Simulation summary

Task: estimate the PET-OMat-S (machine-learned potential) result for Pd4Fe2Se3S in Cm, monoclinic.
Answer: transverse elastic wave velocity in the polycrystal 2.189 km s⁻¹ and Debye temperature derived from elastic moduli 291.9 K